compound; space group; system; theory; result
monoclinic Co₄LuY₃; Cm, No. 8; pressurized to 2.5 GPa; PET-MAD-S 1.6 (machine-learned potential); lowest zone-center optical phonon frequency (negative if imaginary) 87.94 cm^-1
cubic ordered Cd₀.₂₅Zn₀.₇₅Se; P4̄3m, No. 215; hydrogen interstitial (Hᵢ); HSE06; "(+1/-1) thermodynamic transition level above the valence band edge 1.75 eV; (+1/-1) thermodynamic transition level below the conduction band edge 0.34 eV"